First-principles data

compound & symmetry & case & method & net magnetic moment [μB/atom] \\
\hline
titanium tantalum chromium boride (Ti$_{4}$TaCrB$_{4}$) & P3m1 & - & HSE06 & 0.31 \\
Cs2BaCu2F7 & I4/mmm & - & r2SCAN+U & 0.00 \\
VSe$_{4}$I & C2/c & - & r2SCAN+rVV10 & 0.02 \\
Sc$_{3}$FeNiLi$_{3}$O$_{8}$ & C2 & - & r2SCAN+U & 0.00 \\
In2SnTa2O6 & R-3 & - & r2SCAN+rVV10 & 0.00 \\
vanadium gallium carbide (V$_{2}$GaC) & R3m & (11$\bar{2}$0) facet, 5.8 Å thick layer & PBEsol & 0.21 \\
Zr-Mo-Co compound Zr$_{2}$MoCo & P4/mmm & - & r2SCAN & 0.00 \\
zirconium manganese copper silicide (ZrMnCuSi$_{2}$) & I$\bar{4}$m2 & - & r2SCAN & 0.00 \\
Ni(NO3)2·6H2O & P-1 & - & r2SCAN+U+rVV10 & 0.00 \\
iron aluminum boride (FeAlB$_{4}$) & P6/mmm & - & r2SCAN & 0.00 \\
VAg$_{2}$BaSe$_{3}$S & P1 & - & r2SCAN+rVV10 & 0.13 \\
indium gallium arsenide (InGaAs$_{2}$) & P$\bar{4}$2c & - & r2SCAN+rVV10 & 0.00 \\